r²SCAN+rVV10 gives GdYCBr2 (P3m1) a M_tot (monolayer) of 7 μB per formula unit, a layer thickness between outermost atomic planes of 6.55 Å, a strain ε of the layer when freed from the bulk of 0.0 %, a basal spacing of the crystal of 9.76 Å and a shortest interatomic distance between layers of 3.88 Å.